DFT results

We ran PBEsol on tetragonal HfSiO4 (space group P-4m2) and found that its unit cell volume is 59.22 Å³ and its number of atoms in the cell is 6. We ran PET-OMat (a learned potential that was trained on PBE), at its own relaxed structure and not DFT's on orthorhombic LaRh (space group Cmcm) and found that its cell volume V is 191.4 Å³ and its number of formula units Z is 4.